Computed values

Ag2SiSe3 (#36), Mn-on-Si substitution (MnSi)
functional: r2SCAN+rVV10, against HSE06's band edges
defect acceptor level above the valence band edge: 0.52 eV
depth of the defect's deepest level from the nearer band edge: 0.52 eV
defect emission peak energy: 0.82 eV
classical capture barrier: 1.18 eV

LuAgSe2 (#62), As-on-Se substitution (AsSe)
functional: r2SCAN, against HSE06's band edges
defect acceptor level above the valence band edge: 0.70 eV
depth of the defect's deepest level from the nearer band edge: 0.70 eV
peak position of the acceptor luminescence band: 1.59 eV
classical capture barrier: 2.00 eV

ordered Zr0.75Ti0.25O2 (#121), Ca-on-Zr substitution (CaZr)
functional: r2SCAN, against HSE06's band edges
defect acceptor level above the valence band edge: 1.02 eV
depth of the defect's deepest level from the nearer band edge: 1.02 eV
defect emission peak energy: 2.99 eV
classical capture barrier: 1.56 eV

ZnBe2Se3 (#9), As-on-Se substitution (AsSe)
functional: r2SCAN, against HSE06's band edges
defect acceptor level above the valence band edge: 1.14 eV
depth of the defect's deepest level from the nearer band edge: 1.14 eV